DFT results

AgNbO3/PbSnxTi1−xO3 (x = 0.5) heterojunction on a (001) PbHf0.75Ge0.25O3 substrate by a dielectric-dependent hybrid+SOC (remark: this method failed a lab check: barrier for electrons) → CBO (second layer relative to the first layer) 0.829 eV
Rh4Tb5Ge10 (P4/mbm) by r2SCAN → V_zz(Rh) -3.94 ×10²¹ V/m², (V_xx − V_yy)/V_zz at the Rh site 0.70
Sc2NH (P3m1) by r2SCAN → atomic volume 12.1 Å3/atom
Al4CaS7 (Pmn21) by r2SCAN → atomic volume 23.9 Å3/atom
LaY2Mg3Ir2Pd (Amm2) by r2SCAN → La 5d partial density of states at the Fermi level per eV per La atom 0.86, La 4f partial density of states at the Fermi level per eV per La atom 0.10, Y 4d partial density of states at the Fermi level per eV per Y atom 0.82, Ir 5d partial density of states at the Fermi level per eV per Ir atom 0.32, Pd 4d partial density of states at the Fermi level per eV per Pd atom 0.10
La2Cu4Al3Sn (P-4m2) by r2SCAN → avg. Bader charge (La) 1.49 e, avg. Bader charge (Cu) -1.30 e, avg. Bader charge (Al) 0.87 e, avg. Bader charge (Sn) -0.41 e
Ti5CaO11 (Pnma), holes in the valence band by r2SCAN+SOC (remark: The holes are so heavy that they may hop rather than move in bands, which the calculation assumes) → absolute Seebeck coefficient S(T = 600 K) at doping level N = 1e+18 cm⁻³ 792 μV/K, absolute Seebeck coefficient S(T = 600 K) at doping level N = 1e+19 cm⁻³ 594 μV/K, absolute Seebeck coefficient S(T = 600 K) at doping level N = 1e+20 cm⁻³ 395 μV/K, absolute Seebeck coefficient S(T = 600 K) at doping level N = 1e+21 cm⁻³ 196 μV/K
ScNaFr2Br2Cl4 (I4/mmm) by PBEsol → Debye temperature from elastic constants 169.6 K
dittmarite-type NH4MnPO4·H2O by HSE06 → computed E_g (direct) 4.99 eV
NbVO5 (P4/nmm), +1.5% [100] uniaxial strain, lateral dimensions fixed by rev-vdW-DF2 (remark: doubtful) → electron band mass 1.47 mₑ
Cr4MnZnS8 (F-43m) by r2SCAN and HSE06 → position of the strongest infrared absorption band 317 cm^-1, band strength A of the most intense IR absorption 2563 km/mol, total IR intensity 4128 km/mol, highest polar LO phonon frequency 395 cm^-1
SnIn4MnS8 (R3m) by r2SCAN → average Bader volume per Mn atom 11.4 Å3, average Bader volume per In atom 16.5 Å3, average Bader volume per Sn atom 21.9 Å3, average Bader volume per S atom 27.9 Å3
cubic YZn(110) covered by orthorhombic Ti6Ge5(110) by r2SCAN+rVV10 → work per unit area to separate the interface into two free surfaces 2.49 J m⁻², shortest nearest-neighbour distance across the interface 2.49 angstrom, work function difference (film minus the substrate) 1.17 eV
boron nitride (F-43m), Be_B–V_B pair by HSE06 (remark: Be_B–v_B can rearrange into a lower defect) → (0/-) charge transition level above the VBM 0.98 eV, (0/-) charge transition level below the CBM 4.81 eV, (-/2-) charge transition level above the VBM 2.73 eV, (-/2-) charge transition level below the CBM 3.07 eV
Hg3Zn2Te5 (Cm), V substituting for Zn, 1 in 6 by HSE06 → substitutional energy 0.01 eV
rhombohedral ZnSnF6(01-12) covered by trigonal SiO2(10-10) by r2SCAN+rVV10 → shortest nearest-neighbour distance across the interface 1.61 angstrom